Simulation summary

compound, symmetry, case, experimental value, theory, result
F3 O1 W1, Cmcm, -, -, HISS+SOC, computed bandgap 0.0 eV
FeB-type manganese monoboride, -, spin-parallel state, MnB (Pnma): saturation moment per atom = 0.96 μB, DFT-PBEsol, magnetic moment per atom 0.9 μB/atom